Simulation summary

crystal  space group  functional  remark  total magnetic moment per formula unit [μ_B]
BaMg2Te3 (barium magnesium telluride)  C2/m, monoclinic  r2SCAN meta-GGA  -  0.00
Cu3FeSe4 (copper iron selenide)  P-43m, cubic  DFT (PBEsol)  -  3.00
Y2GaP (yttrium gallium phosphide)  Cmcm, orthorhombic  r2SCAN meta-GGA  -  0.00
Cu3MoO6 (copper molybdenum oxide)  Pa-3, cubic  r2SCAN meta-GGA  -  0.00
BiF2N2V  Cmmm, orthorhombic  DFT (PBE)  another spin order may be lower  1.08
MgHgCd2Se4 (magnesium mercury cadmium selenide)  I-42m, tetragonal  HSEsol  -  0.00
Bi2CdSnO6 (bismuth cadmium tin oxide)  R3, rhombohedral  r2SCAN meta-GGA  -  0.00
silicon(IV) oxide  I4132, cubic  DFT (PBE)  -  0.00
Mn3Ta2O8 (manganese tantalum oxide)  I41/a, tetragonal  HSE06+D3  D3 may have made this false; in its own antiferromagnetic order  0.00
B3Ca4KO9  Ama2, orthorhombic  r2SCAN meta-GGA  -  0.00
Zn7FeScO10 (zinc iron scandium oxide)  R3m, rhombohedral  r2SCAN+U  -  0.00
Sc5Pd2Bi intermetallic  I4/mcm, tetragonal  r2SCAN meta-GGA  -  0.00
TlMnNpBr6 (thallium manganese neptunium bromide)  P-31c, trigonal  r2SCAN+U+rVV10  -  0.00
Br2CsGeI  P4mm, tetragonal  r2SCAN+rVV10  -  0.00
ScU3Co6Ge2  P3m1  WC  -  0.00
Zn2Nb2Te5 (zinc niobium telluride)  P1, triclinic  r2SCAN+rVV10  -  0.00
Ba6Zn2Ga intermetallic  Fmmm, orthorhombic  r2SCAN+rVV10  -  0.00
SbF3  Cmc21  r2SCAN meta-GGA  -  0.00
GeS2Zn2  Imm2, orthorhombic  r2SCAN meta-GGA  -  0.00
RbSrBi intermetallic  Pnma, orthorhombic  r2SCAN meta-GGA  -  0.00
PS3Ti  R-3, rhombohedral  DFT-LDA  doubtful  0.00
Fe5Co3Ni2 intermetallic  Cmmm, orthorhombic  r2SCAN meta-GGA  another spin order may be lower  22.23
TmAuSn  F-43m  LDA (VWN)  other calculations of this phase find no net moment  1.48
B2FeO6Ti  R-3, rhombohedral  r2SCAN+U  -  6.0